DFT results

Within r2SCAN+D3(BJ)-ATM, tetragonal LaP₂O₄I [P4/mmm] is found to have a volume of the unit cell (Z = 1) of 124.4 Å³.

Within r2SCAN+rVV10, tetragonal Al₂SnI₂ [I4̄m2] is found to have a cell volume V (Z = 2) of 350.1 Å³.

Within optB88-vdW, tetragonal BaMgAl₃ [I4̄m2] is found to have a unit cell volume of 255.5 Å³ and a number of atoms in the cell of 10.

GaAlO3 [R3c] was studied in LDA, where its volume of the unit cell (hexagonal axes) equals 266.7 Å³ and its number of atoms in the cell equals 30.